| Compound | Symmetry | Method | Result |
|---|---|---|---|
| BaNi2 | P21/m | r2SCAN + spin-orbit coupling | magnetic anisotropy constant 0.31 MJ/m³; magnetic anisotropy energy 0.079 meV per magnetic atom; spin magnetisation 0.16 T |
| Ta4Nb3Fe | P4/mmm, No. 123 | r2SCAN + spin-orbit coupling | magnetic anisotropy constant 1.48 MJ/m³; magnetic anisotropy energy 1.3 meV per magnetic atom; spin magnetisation 0.08 T |
| Mn2IrSi | F-43m | r2SCAN + spin-orbit coupling | magnetic anisotropy constant 17.3 MJ/m³; magnetic anisotropy energy 2.9 meV per magnetic atom |
| Nb3CrB7 | Cmcm, No. 63 | r2SCAN + spin-orbit coupling | magnetic anisotropy constant 0.012 MJ/m³; spin magnetisation 0.13 T |
| PdPt4Cu | P4/mmm, No. 123 | r2SCAN + spin-orbit coupling | magnetic anisotropy constant -0.088 MJ/m³; magnetic anisotropy energy -0.016 meV per magnetic atom; spin magnetisation 0.11 T |
| TiMn2Rh3 | P4/mmm, No. 123 | r2SCAN + spin-orbit coupling | magnetic anisotropy constant -2.58 MJ/m³; magnetic anisotropy energy -0.69 meV per magnetic atom |
| Sc2Fe3Pt | P63/mmc | r2SCAN + spin-orbit coupling | magnetic anisotropy constant 10.2 MJ/m³; magnetic anisotropy energy 2.0 meV per magnetic atom; magnetic anisotropy field 31 T; magnetic hardness parameter 4.34; bound on the energy product 135 kJ/m³; spin magnetisation 0.82 T |